formula & symmetry & method & remark & result \\
\hline
CaPt & No. 63 & r2SCAN meta-GGA & - & total magnetic moment per formula unit 0.00 μB \\
Hf$_{2}$NbZn$_{3}$ & No. 123 & r2SCAN meta-GGA & - & total magnetization 0.00 μB per formula unit \\
Fe3ScO6 & R32 & HSE06 hybrid DFT & - & total magnetic moment per formula unit 0.00 μB \\
L12 MnNi$_{3}$ & - & r2SCAN meta-GGA & - & magnetic moment per formula unit 5.42 μB \\
calcite-type chromium orthoborate & - & DFT-LDA & - & total spin moment 0.00 μB/formula unit \\
BO$_{3}$Sb & No. 4 & r2SCAN+D4 & - & total magnetic moment 0.00 μB per formula unit \\
CaO$_{2}$Zn & No. 62 & r2SCANh & - & net magnetic moment 0.00 μB/formula unit \\
GeHgMn$_{2}$ & No. 47 & DFT (PBEsol) & another spin order may be lower & total spin moment 5.99 μB/formula unit \\
BaEuSiO4 & Cm & DFT (PBE) & - & total magnetic moment per formula unit 7.0 μB \\
Co$_{6}$H & No. 148 & r2SCAN meta-GGA & - & net magnetic moment 10.46 μB/formula unit \\
Bi$_{2}$O$_{7}$Te$_{2}$ & No. 12 & HSE06 hybrid DFT & - & total magnetic moment per formula unit 0.00 μB \\
ScAl7 & Fm-3m & DFT (PBEsol) & - & net magnetic moment 0.00 μB/formula unit \\
Fe3Pt & P4/mmm & AM05 & - & magnetic moment 8.62 μB/formula unit \\
CsLa3O5 & R3m & r2SCAN meta-GGA & - & net magnetic moment 0.00 μB per formula unit \\
GaMn$_{6}$Sn$_{5}$Zr & No. 187 & DFT (PBEsol) & other calculations of this phase find no net moment & net moment 12.66 μB/formula unit \\
Ag$_{2}$NiO$_{6}$Te & No. 146 & r2SCANh & - & total magnetic moment per formula unit 0.00 μB \\